Within PET-MAD-S 1.6 (machine-learned potential), KCoNiIn9 [P-6m2] is found to have a volume of the unit cell (Z = 1) of 281.7 Å³ and a volume per atom of 23.48 Å³.

Within HSE, Ruddlesden–Popper LiLaTiO4 is found to have a volume of the unit cell (14 atoms) of 170.7 Å³ and a volume per atom of 12.19 Å³.

Within GGA-PBEsol, In2IBr [C2/m] is found to have a volume of the unit cell (16 atoms) of 606.7 Å³.

Within r²SCAN, RuCo2Si6 [P-3m1] is found to have a volume of the unit cell (Z = 1) of 119.3 Å³.

MgSiP2 [P3m1] was studied in GGA-PBEsol, where its volume of the unit cell (Z = 1) equals 84.55 Å³.

orthorhombic perovskite GdGaO3 was studied in PBE+U, where its volume of the unit cell equals 233.6 Å³ and its number of formula units Z equals 4.

LaRh3SiB [P-6m2] was studied in LDA, where its volume of the unit cell equals 87.66 Å³ and its number of formula units Z equals 1.

SrIr2O5 [Pmma] was studied in r²SCAN, where its volume of the unit cell (Z = 2) equals 186.4 Å³ and its volume per atom equals 11.65 Å³.

Within r2SCAN+rVV10, DyTeI [Pmmn] is found to have a volume of the unit cell (Z = 2) of 226.4 Å³.

Within r²SCAN, SrPd5Sn3 [Cmcm] is found to have a volume of the unit cell (36 atoms) of 763.2 Å³.

Pu2NCl3 [Iba2] was studied in r2SCAN+U, where its volume of the unit cell equals 565.9 Å³ and its number of formula units Z equals 4.

Within SevenNet-l3i5 (machine-learned potential), SiGe [P63/mmc] is found to have a volume of the unit cell of 71.84 Å³ and a number of formula units Z of 2.

NbMoGe2Si2 [P1] was studied in GGA-PBE, where its volume of the unit cell equals 90.35 Å³, its number of formula units Z equals 1 and its volume per atom equals 15.06 Å³.

AuScO2 [P4mm] was studied in PBE+D3(BJ), where its volume of the unit cell equals 54.77 Å³ and its number of atoms in the cell equals 4.

Within HSE, U3Sb2N2 [I4/mmm] is found to have a volume of the unit cell (14 atoms) of 307.9 Å³.

Within MACE-MPA-0 (machine-learned potential), TiIrRhAl [Imm2] is found to have a volume of the unit cell (Z = 2) of 115.5 Å³.

Within GGA-PBEsol, Cs2LiCoF6 [R-3m] is found to have a volume of the unit cell (hexagonal axes, Z = 6) of 931.5 Å³.

Ag3Sn [P63/mmc] was studied in r²SCAN, where its volume of the unit cell equals 150.8 Å³ and its number of atoms in the cell equals 8.

Within HSE12s, VCuPd2 [I-4m2] (remark: doubtful) is found to have a volume of the unit cell of 115.5 Å³ and a number of formula units Z of 2.

Within PET-MAD-S 1.6 (machine-learned potential), Al8C3Si2Ge [Cm] is found to have a volume of the unit cell of 444.4 Å³ and a number of formula units Z of 2.

Ba4GaO [P21/m] was studied in rev-vdW-DF2, where its volume of the unit cell equals 470.3 Å³ and its number of atoms in the cell equals 12.

NbMoN [P3m1] was studied in MACE-MPA-0 (machine-learned potential), where its volume of the unit cell (3 atoms) equals 38.05 Å³.

BaNiO2 [P4/nmm] was studied in r2SCAN+U, where its volume of the unit cell equals 118.8 Å³ and its number of atoms in the cell equals 8.

Within HSE, PbSnTe2 [R3m] is found to have a volume of the unit cell (hexagonal axes) of 418.5 Å³, a number of atoms in the cell of 12 and a volume per atom of 34.88 Å³.

Zr2InB2 [Cmmm] was studied in r²SCAN, where its volume of the unit cell (Z = 2) equals 153.5 Å³ and its volume per atom equals 15.35 Å³.

Ti4O4N [I4/m] was studied in r²SCAN, where its volume of the unit cell equals 182.0 Å³ and its number of atoms in the cell equals 18.

Ca5In2Sb [I4/mcm] was studied in r²SCAN, where its volume of the unit cell (Z = 4) equals 1016 Å³.

Mg [I4/mmm] was studied in r²SCAN, where its volume of the unit cell equals 45.04 Å³, its number of atoms in the cell equals 2 and its volume per atom equals 22.52 Å³.

GeTa3S6 [P63/mcm] was studied in r²SCAN, where its volume of the unit cell (Z = 2) equals 394.2 Å³.

Ca4GeAs [P4/mmm] was studied in optB88-vdW, where its volume of the unit cell equals 175.0 Å³ and its number of formula units Z equals 1.

Within GGA-PBEsol, In2GaSb2As [Imm2] is found to have a volume of the unit cell of 363.9 Å³ and a number of atoms in the cell of 12.

Within GGA-PBEsol, K3In2I5 [I4/mmm] is found to have a volume of the unit cell (Z = 2) of 828.3 Å³ and a volume per atom of 41.42 Å³.